At the PBEsol level, NbWCuAl3 [No. 160] shows a cell volume V (hexagonal axes, Z = 3) of 257.0 Å³ and a volume per atom of 14.28 Å³.
According to PBEsol, Au3Cu2 [No. 164] has a unit cell volume (5 atoms) of 79.79 Å³.
At the PBEsol level, Ba2MgMoO6 [No. 225] shows a volume of the unit cell (40 atoms) of 525.1 Å³ and a volume per atom of 13.13 Å³.
At the PBE+D3(BJ) level, ZrSnS4 [No. 164] shows a conventional cell volume of 132.7 Å³, a number of formula units Z of 1 and a volume per atom of 22.11 Å³.
At the PET-MAD-S 1.6 (machine-learned potential) level, TiNb2Ge2 [P4/mbm] shows a unit cell volume of 164.4 Å³ and a number of formula units Z of 2.
At the r2SCAN+rVV10 level, TlInS2-II [No. 166] shows a unit cell volume (hexagonal axes, 12 atoms) of 286.0 Å³.
At the r2SCAN level, double perovskite Cs2NaScF6 shows a unit cell volume of 684.0 Å³ and a number of atoms in the cell of 40.
At the rev-vdW-DF2 level, ZnAs2Cl2 [No. 166] shows a unit-cell volume (hexagonal axes, 15 atoms) of 356.7 Å³.
At the r2SCAN level, Zr3Si4Se [Pmmn] shows a volume of the unit cell of 283.2 Å³ and a number of formula units Z of 2.
At the RPBE level, Cd3CS [No. 47] shows a unit cell volume (Z = 1) of 108.4 Å³ and a volume per atom of 21.68 Å³.
At the HSE06 level, In2Al2P3Sb [No. 160] shows a cell volume V (hexagonal axes) of 603.2 Å³ and a number of atoms in the cell of 24.
According to PBEsol, Sc2Ag4Cu2B [No. 139] has a volume of the unit cell (Z = 2) of 280.9 Å³ and a volume per atom of 15.61 Å³.
At the HISS+SOC level, Au2SiSb [No. 160] shows a volume of the conventional unit cell (hexagonal axes) of 245.1 Å³ and a number of atoms in the cell of 12.
According to r2SCAN+U, tetragonal spinel Mn3O4 has a cell volume of 316.7 Å³ and a number of atoms in the cell of 28.
At the MACE-MPA-0 (machine-learned potential) level, InGaNSb [No. 25] (remark: doubtful: it relaxed to a cell whose proportions differ from the given one's by over 8%) shows a unit cell volume (Z = 1) of 86.01 Å³.
At the r2SCAN level, Zr2CoRuNi2Si4 [No. 21] shows a conventional cell volume (Z = 2) of 279.9 Å³.
At the r2SCAN level, Sc2MgHf [P4/mmm] shows a conventional cell volume (4 atoms) of 93.48 Å³.
According to MACE-MPA-0 (machine-learned potential), Ti4Co7Si6 [No. 229] has a volume of the conventional unit cell (Z = 2) of 413.8 Å³.
At the r2SCAN level, Cd6STe5 [No. 156] shows a volume of the conventional unit cell of 403.6 Å³ and a number of atoms in the cell of 12.
At the rev-vdW-DF2 level, BaCaP2As2 [No. 2] shows a volume of the unit cell of 303.9 Å³ and a number of formula units Z of 2.
According to AM05, Ba2Ca4HfO8 [No. 139] has a unit cell volume of 502.9 Å³ and a number of formula units Z of 2.
According to PBE0, Mo5Ge3 [No. 193] has a unit-cell volume of 240.8 Å³ and a number of formula units Z of 2.
At the r2SCAN level, YHf2Pt2 [No. 139] shows a unit-cell volume (Z = 2) of 222.8 Å³ and a volume per atom of 22.28 Å³.
At the PBEsol level, In4PAs3 [Amm2] shows a cell volume of 440.4 Å³, a number of atoms in the cell of 16 and a volume per atom of 27.53 Å³.
According to rev-vdW-DF2, SnGeSb2S5 [No. 160] has a volume of the conventional unit cell (hexagonal axes) of 648.1 Å³, a number of formula units Z of 3 and a volume per atom of 24.00 Å³.
At the HSE06 level, Ba8HfTi7O24 [I4mm] shows a cell volume (80 atoms) of 1045 Å³ and a volume per atom of 13.06 Å³.
At the PBE level, BiSmCuO4 [No. 107] shows a volume of the unit cell of 195.9 Å³, a number of atoms in the cell of 14 and a volume per atom of 13.99 Å³.
At the r2SCAN level, CaV2O6 [No. 60] shows a unit cell volume (Z = 4) of 406.1 Å³.
At the SevenNet-0 (machine-learned potential) level, Li [Im-3m] shows a conventional cell volume (2 atoms) of 40.29 Å³ and a volume per atom of 20.14 Å³.
At the r2SCAN level, CsP5 [No. 44] shows a unit cell volume (Z = 2) of 415.8 Å³ and a volume per atom of 34.65 Å³.
At the r2SCAN+rVV10 level, Ta2NbSe2S4 [Cm] shows a unit cell volume of 372.8 Å³ and a number of atoms in the cell of 18.
According to PBEsol, KLiZnTe2 [C2/m] has a unit-cell volume (20 atoms) of 575.0 Å³.